crystal  symmetry  system  theory  remark  result
w-aluminum nitride  -  Mg$_\text{Al}$–Ge$_\text{Al}$ center  PBE0  -  complex binding energy for (Ge$_\text{Al}$–Mg$_\text{Al}$)$^{•}$ from Ge$_\text{Al}^{•}$ + Mg$_\text{Al}^{×}$ (energy cost of separating the pair) 0.13 eV; complex binding energy for (Ge$_\text{Al}$–Mg$_\text{Al}$)$^{×}$ from Ge$_\text{Al}^{•}$ + Mg$_\text{Al}$′ (energy cost of separating the pair) 0.59 eV; complex binding energy for (Ge$_\text{Al}$–Mg$_\text{Al}$)′′ from Ge$_\text{Al}$′ + Mg$_\text{Al}$′ (energy cost of separating the pair) -0.28 eV
GdO$_8$SmV$_2$  I$\bar{4}$m2  -  r²SCAN  4f levels left out  E_above_hull 0.0 meV atom⁻¹; density ρ 5.36 g/cm3; net magnetic moment excluding Sm 4f moments 7 μB per formula unit
AuI$_2$Na  R$\bar{3}$m  -  r2SCAN+rVV10  -  in-plane electron effective mass m*$_{ab}$ 0.87 m_0; m$_e$*[001] 0.17 m_0
Be$_8$CoPd$_7$  Pm$\bar{3}$m  -  r²SCAN  the magnetic order is undecided  magnetic moment 0.01 μB per atom
Pt$_4$Zn$_3$Zr$_2$  C2/m  -  r²SCAN  -  total DOS at the Fermi energy calculated with SOC 0.31 per eV per atom; E$_{coh}$ (SOC) 4.84 eV/atom
Br$_2$CdS$_2$Sn$_2$  C2/m  -  r2SCAN+rVV10  -  E_above_hull 26 meV atom⁻¹; cohesive energy (E$_{coh}$) 3.20 eV/atom; density ρ 4.84 g/cm3; ΔE$_f$ with SOC -0.713 eV/atom
Ga$_2$K$_2$O$_7$Sb$_2$  P$\bar{3}$m1  -  r²SCAN  -  E_above_hull 0.0 meV atom⁻¹; cohesive energy (E$_{coh}$) 4.34 eV/atom; density ρ 4.04 g/cm3; ΔE$_f$ with SOC -1.847 eV/atom
AgAlGeO4  I-4  electrons  HSE06 + SOC  -  peak thermoelectric power factor per relaxation time at 300 K 2.7 ×10¹⁰ W/(m K² s); peak thermoelectric power factor per relaxation time at 600 K 7.4 ×10¹⁰ W/(m K² s); peak thermoelectric power factor per relaxation time at 900 K 13 ×10¹⁰ W/(m K² s)
Cl$_4$I$_2$NbRb$_2$  Fmmm  -  r2SCAN+rVV10  -  m$_e$*[001] 0.83 m_0; conduction-band effective mass along a 1.2 m_0
Ce$_2$S$_3$Th  P$\bar{3}$m1  -  r²SCAN  -  density ρ 7.02 g/cm3; decomposition energy (negative if stable) 7 meV atom⁻¹; cohesive energy (E$_{coh}$) 6.03 eV/atom; Fermi-level density of states 0.69 per eV per atom
N$_3$Y$_4$  R$\bar{3}$m  (11$\bar{2}$0) face, t$_{film}$ = 8.6 Å  r²SCAN  -  surface formation energy 1.89 J/m²
orthorhombic InGaN$_2$(010) [wurtzite (10-10)] with a cubic HfN(100) overlayer  -  -  r2SCAN+rVV10 with HSE06 band edges  this method failed a lab check: a barrier's change between two metals on one substrate  electron injection barrier -0.11 eV; hole injection barrier 1.70 eV